BaSe (Pm-3m) by r²SCAN+rVV10 and r²SCAN → wavenumber ν̃ of the most intense IR line 87 cm-1, intensity of the strongest IR band 489 km/mol, IR intensity summed over all modes 489 km/mol, ωLO,max 171 cm-1; vs measured: BaSe (Fm-3m): zone-centre LO phonon = 156 cm⁻¹
ZnAlON (Pca21) by DFT (r2SCAN) (remark: signs depend on the cell's orientation) → piezoelectric charge constant (d15) 10.8 pC/N, piezoelectric charge constant (d24) 4.3 pC/N, piezoelectric charge constant (d31) 3.3 pC/N, piezoelectric charge constant (d32) 0.0 pC/N, piezoelectric charge constant (d33) -5.0 pC/N
triclinic intermetallic Pt₉Ag₂Au₄ (P-1, no. 2) by PET-OMAD-S (machine-learned potential) → enthalpy of formation 0.02 eV/atom
stibioclaudetite (SbAsO₃) (P2₁/c, no. 14), selenium incorporated on the arsenic sublattice, Δμ at the growth limit of lowest defect ΔHf by r²SCAN+rVV10 with HSE06 band edges → energy of defect formation with the Fermi level at the gap centre 2.29 eV
Fm-3m ZrO2(110) on Ia-3 Sc2O3(110) by r²SCAN+rVV10 with HSE06 band edges → Ev(film) - Ev(substrate) 0.247 eV, Ec(film) - Ec(substrate) -0.443 eV
monoclinic CH₆O₈P₂Pu (P2₁/c, no. 14) by r²SCAN+rVV10 → shortest H–O bond length 0.97 Å, shortest H–C bond length 1.09 Å, shortest P–O bond length 1.53 Å, shortest Pu–O bond length 2.22 Å
tetragonal strontium lead selenide Sr₃PbSe₄ (P4/mmm, no. 123), (001) in-plane biaxial strain of +1%, no out-of-plane cell relaxation by r²SCAN+rVV10 → energy relative to the unstrained structure 2.363 meV atom⁻¹, average in-plane normal stress (+ tensile, − compressive) 1.225 GPa
cubic scandium gallium oxide Sc₃GaO (Pm-3m, no. 221), (111) face by r²SCAN+rVV10 → γ_surf 1.58 J/m^2